With r²SCAN+U, we obtain for Ba₂FeInO₅ [Cmc2₁] a b-axis electron effective mass of 0.64 m_0, a conduction-band effective mass along a of 1.0 m_0 and an electron effective mass along c of 1.3 m_0.
With r2SCAN, we obtain for LuCu₃S₃ [R3̄] an in-plane (ab) electron effective mass of 0.71 m_0 and an electron effective mass along c of 0.60 m_0.